DFT results

With r2SCAN + spin-orbit coupling, we obtain for Sr₃Sc₂Bi₄ (C2/m, #12) a valence-band spin splitting of 0.00 meV, a valence-band linear Rashba/Dresselhaus spin-splitting coefficient of 0.00 eV Å, a SOC-induced conduction-band spin splitting of 0.00 meV and a CB spin-splitting coefficient α of 0.00 eV Å.

Calculations on RbCrV₂O₇ (P2/c, #13) (temp. 600 K) with r2SCAN+U yield a phonon thermal conductivity along the a axis of 0.91 W/(m K), a lattice thermal conductivity κl in the b direction of 2.5 W/(m K) and a κL,c of 3.1 W/(m K).

Calculations on ZrNb₂C₃ (P4/nmm, #129) with r2SCAN yield a density of 7.33 g/cc, a cohesive energy of 7.64 eV atom⁻¹ and a total DOS at the Fermi energy of 0.31 per eV per atom.

Calculations on La₆As₂PS₃ (C2/m, #12) with r2SCAN+rVV10 yield a partial DOS of La 5d states at EF per eV and La atom of 0.53, a partial DOS of La 4f states at EF per eV and La atom of 0.095, a partial DOS of As 4s states at EF per eV and As atom of 0.001, a partial DOS of As 4p states at EF per eV and As atom of 0.075, a partial DOS of P 3p states at EF per eV and P atom of 0.061 and a partial DOS of S 3p states at EF per eV and S atom of 0.050.

Calculations on CeZrTaN₃ (P2₁/m, #11) with HSE06 yield a calculated bandgap energy of 0.00 eV.

With r2SCAN, we obtain for LaNi₂SnAs (P4/nmm, #129) a mean atoms-in-molecules (AIM) charge on La of 1.56 e, a mean atoms-in-molecules (AIM) charge on Ni of -0.36 e, a mean atoms-in-molecules (AIM) charge on Sn of -0.27 e and a mean atoms-in-molecules (AIM) charge on As of -0.57 e.

With HSE06, we obtain for orthorhombic magnesium silicon nitride an E_f of -1.25 eV atom⁻¹.

With GW (G₀W₀@r2SCAN), we obtain for GeSiO₄ (I4₁md, #109) ([110] axis strained uniaxially by -2%) a calculated Eg^dir of 6.197 eV.

With r2SCAN, we obtain for AgMgAlF₆ (P3̄1c, #163) a ΔE_hull of 39 meV/atom, a cohesive energy of 4.73 eV atom⁻¹ and a density of 3.90 g/cc.

Calculations on Rb3LiSe2 (Ibam) with r2SCAN + spin-orbit coupling yield a valence-band spin splitting of 0.00 meV, a valence-band linear Rashba/Dresselhaus spin-splitting coefficient of 0.00 eV Å, a SOC-induced conduction-band spin splitting of 0.00 meV and a CB spin-splitting coefficient α of 0.00 eV Å.

With r2SCAN, we obtain for YAlSn (Cmcm, #63) an E_f of -0.56 eV atom⁻¹.

Calculations on the point defect Caᵢ in Sr₂CaP₂ (Ibam, #72) (at the allowed chemical potentials that minimize its formation energy) with r2SCAN+rVV10 with HSE06 band edges (remark: further charges may be stable) yield a defect formation energy at mid-gap of 1.33 eV.